DFT results

With MACE-MPA-0 (machine-learned potential), we obtain for Ga4Rh5Ta in P4/mmm, tetragonal a unit cell volume of 143.7 Å³ and a number of formula units Z of 1.

Calculations on Al3As2Ga3Sb4 in P3m1, trigonal with GGA-PBEsol yield a unit cell volume of 322.8 Å³ and a number of atoms in the cell of 12.

Calculations on LuNbO4 in P-4m2, tetragonal with SCAN yield a unit cell volume of 66.83 Å³ and a number of formula units Z of 1.

With DFT-LDA, we obtain for 4H-Cu in P63/mmc, hexagonal a unit cell volume of 43.80 Å³ and a number of atoms in the cell of 4.

With r²SCAN+rVV10, we obtain for Ga2LiSbSn in R3m, rhombohedral a unit cell volume (hexagonal axes, 15 atoms) of 363.8 Å³ and a volume per atom of 24.25 Å³.

With EAM (force field), we obtain for Co2FePt in I-4m2, tetragonal a unit cell volume (Z = 2) of 94.93 Å³.

Calculations on chalcopyrite AgInS2 in I-42d, tetragonal with r²SCAN yield a unit cell volume of 393.4 Å³ and a number of formula units Z of 4.

With HSE, we obtain for Mg2Hg4Se5S in Cm a unit cell volume (Z = 2) of 665.7 Å³ and a volume per atom of 27.74 Å³.

Calculations on AgCuIn4Sb2Se4 in C222, orthorhombic with r²SCAN yield a unit cell volume (Z = 2) of 699.3 Å³.

With GGA-PBEsol, we obtain for AgAl in Pm-3m a unit cell volume (Z = 1) of 32.48 Å³.

With GGA-PBEsol, we obtain for AlC2Ti3 MAX phase a unit cell volume (Z = 2) of 149.1 Å³.

Calculations on BInIr2Rh in P4/mmm, tetragonal with r²SCAN yield a unit cell volume of 70.40 Å³ and a number of formula units Z of 1.

With DFT-LDA, we obtain for gamma′-NNi4 a unit cell volume of 48.21 Å³, a number of atoms in the cell of 5 and a volume per atom of 9.642 Å³.

Calculations on TiNbSe2Te2 in C2/m with vdW-DF2 yield a unit cell volume (Z = 4) of 682.1 Å³.

Calculations on HgPt2S3 in P-3m1, trigonal with r²SCAN+rVV10 yield a unit cell volume (Z = 2) of 227.3 Å³ and a volume per atom of 18.94 Å³.

With r²SCANh, we obtain for CaO5SiSn in C2/c, monoclinic a unit cell volume of 389.4 Å³ and a number of formula units Z of 4.